Calculated properties

LiZnAlF6 (P312) | GGA-PBE | cell volume: 95.16 Å³ | number of formula units Z: 1
LiPd2Cu (P4/mmm) | r²SCAN | cell volume (4 atoms): 52.44 Å³
rhombohedral MgMo2N3 (magnesium molybdenum nitride) (R-3m) | r²SCAN | cell volume (hexagonal axes): 176.0 Å³ | number of atoms in the cell: 18
monoclinic Tl2SiS3 (C2/m) | r²SCAN | cell volume (24 atoms): 651.4 Å³
tetragonal intermetallic TiVMo6 (P4/mmm) | r2SCAN+SOC | cell volume: 122.2 Å³ | number of atoms in the cell: 8
rhombohedral HoCu3S3 (holmium copper sulfide) (R-3) | r2SCAN+rVV10 | cell volume (hexagonal axes, 42 atoms): 714.8 Å³
orthorhombic Ag2SiSSe2 (Cmc21) | GGA-PBEsol | cell volume (Z = 4): 540.1 Å³ | volume per atom: 22.50 Å³
tetragonal intermetallic MnFe2Al3 (P4/mmm) | HSE (remark: doubtful: it relaxed to a cell whose proportions differ from the given one's by over 8%) | cell volume: 83.61 Å³ | number of atoms in the cell: 6 | volume per atom: 13.93 Å³